Calculations on ordered PdTe1.75Se0.25 [R3] with MACE-MPA-0 (machine-learned potential) yield a polycrystalline transverse sound velocity of 1.681 km/s and a θD from elastic constants of 193.2 K. Calculations on a neutral missing Ge atom (v_Ge) in ordered Sn0.5Ge0.5Se2 [I-4] ((001) biaxial strain ε = +0.8%, 30-atom cell, relative to the pure elements) with PBE+D3 yield a formation energy of 2.08 eV. Calculations on AlOBr (aluminum oxybromide) [Pmmn] with rev-vdW-DF2 yield a ρ of 4.08 g cm⁻³ and a formation energy with respect to competing phases of 45 meV atom⁻¹. With LDA, we obtain for BrKO3 [R3m] (+1.2% (0001) biaxial strain) a computed smallest direct gap of 2.982 eV. With PBE, we obtain for neutral Ga on the Se site (Ga_Se) in a sheet of ordered GaSe0.5S0.5 (36 atoms per supercell) (remark: doubtful) a net spin magnetic moment per cell of 1 μ_B. With r2SCAN+rVV10, we obtain for As3BiRb4 [C2221] a ρ of 4.40 g cm⁻³, a formation energy with respect to competing phases of 11 meV atom⁻¹ and an atomisation energy per atom of 2.42 eV per atom. Calculations on ordered ZnS0.5Se0.5 [P-4m2] (-1.6% (001) biaxial strain) with PBEsol yield a min. optical phonon freq. at Γ (imag. as negative) of 73.28 cm⁻¹ and a mean high-frequency relative permittivity of 6.711. Experimentally, LiFeO2 (I41/amd) has an ordered moment of 4.5 μB (tetragonal, for Fe, 77 K). Calculations on gamma-LiFeO2 [I41/amd] with r2SCAN yield a largest site-resolved magnetic moment of 3.84 μ_B, a net magnetization of 0.00 T and an energy gain of the FM state over the most stable alternative spin configuration of -234 meV per magnetic atom. Calculations on Li4Zn3CdAs4 [P-43m] with PBEsol yield an enthalpy of formation of -0.49 eV per atom. With r2SCAN, we obtain for ordered Ga0.5Al0.5VO4 [Cm] (remark: without LO-TO splitting) a maximum zone-center phonon frequency (no LO-TO splitting) of 974 cm⁻¹. With r2SCAN+rVV10, we obtain for defect chalcopyrite cadmium gallium telluride (constrained to the CdIn2Te4 lattice) a computed band-gap energy of 1.33 eV. With PBEsol, we obtain for K2PtBr4 (potassium tetrabromoplatinate(II)) [P4/mmm] (-2% (001) biaxial strain) a min. optical phonon freq. at Γ (imag. as negative) of 50.03 cm⁻¹.